Within r2SCAN+rVV10, Sr6SbP3 in P2_1/m, No. 11 is found to have an elastic constant (C44) of 21.6 GPa, an elastic constant (C55) of 17.1 GPa, an elastic constant (C66) of 17.5 GPa, an elastic constant (C15) of 2.0 GPa, an elastic constant (C25) of 0.4 GPa and an elastic constant (C35) of -5.2 GPa. the P6_422 TaSi2(10-10)/P4/nmm Bi2OS2(001) interface was studied in r2SCAN+rVV10, where its shortest distance across equals 2.23 Å. Within HSE06 hybrid DFT, Pa2CaBa3O9 in P-3m1, No. 164 is found to have a calculated band gap of 5.24 eV. VLiKCl6 in C2, No. 5 was studied in HSE06 hybrid DFT, where its calculated band gap equals 2.39 eV. the RuFeTiSi (110) surface in F-43m, No. 216 (spin-restricted) was studied in r2SCAN meta-GGA, where its surface energy equals 2.78 J/m2. Within r2SCAN+rVV10 shifted to the HSE06 gap, ZrY3K3S8 in R-3m, No. 166 is found to have a refractive index at 589 nm (across c) of 2.40 and a refractive index at 589 nm (along c) of 2.20. IrLi3Na2O6 in C2/m, No. 12 was studied in r2SCAN meta-GGA, where its calculated band gap with spin-orbit coupling equals 0.00 eV. Within r2SCAN shifted to the HSE06 gap, Sr4Ce3PuN8 in R-3m is found to have a calculated onset above band gap of 0.03 eV, an onset of direct absorption at 10 per μm of 2.21 eV, a direct absorption at 589 nm of 7.1 per μm and an efficiency of an ideal solar cell 0.5 μm thick by direct absorption of 30.7 %.